## La2AgZn3Ge4 in P-4m2, No. 115
r2SCAN results
formation energy: -0.5 eV/atom

## TiTa5C6 in C2/m
r2SCAN results
formation energy: -0.8 eV/atom

## Ca2SnSe2S in Imm2, No. 44
MACE-MPA-0 (machine-learned potential) results
formation energy: -1.5 eV/atom

## ReW3Se7Te in P3m1
SCAN results
remark: doubtful: it includes the strain energy of another functional's geometry
formation energy: -0.4 eV/atom

## Sr3Ru2O7 in Ccce
r2SCAN results
formation energy: -2.2 eV/atom

## HgB2Si8N8 in P-3m1, No. 164
r²SCAN+D3(BJ) results
formation energy: 1.2 eV/atom

## NdNiAl4 in Cmcm, No. 63
r2SCAN results
formation energy: -0.6 eV/atom

## δ-AlO(OH) in Pmn21, No. 31
revTPSS results
formation energy: -2.3 eV/atom
expt.: AlO(OH) (boehmite, Cmcm): formation enthalpy = -986.8 kJ/mol (298 K)